Simulation summary

r²SCAN+U run on Ce4SiBr6 (space group Pbam, No. 55) finished: partial DOS of Ce 5d states at EF per eV and Ce atom = 0.67, partial DOS of Ce 4f states at EF per eV and Ce atom = 0.10, partial DOS of Si 3p states at EF per eV and Si atom = 0.031, partial DOS of Br 4p states at EF per eV and Br atom = 0.025
r²SCAN run on Sc6NiRu5 (space group Immm, No. 71) finished: partial DOS of Sc 3d states at EF per eV and Sc atom = 0.43, partial DOS of Ni 3d states at EF per eV and Ni atom = 0.29, partial DOS of Ru 4d states at EF per eV and Ru atom = 0.38
r²SCAN run on Sc5TiAl3 (space group P63/mcm, No. 193) finished: partial DOS of Sc 3d states at EF per eV and Sc atom = 1.18, partial DOS of Ti 3d states at EF per eV and Ti atom = 0.49, partial DOS of Al 3p states at EF per eV and Al atom = 0.21
r²SCAN run on SrAg4In6 (space group P-6m2, No. 187) finished: partial DOS of Sr 4d states at EF per eV and Sr atom = 0.38, partial DOS of Ag 4d states at EF per eV and Ag atom = 0.053, partial DOS of In 5s states at EF per eV and In atom = 0.13, partial DOS of In 5p states at EF per eV and In atom = 0.38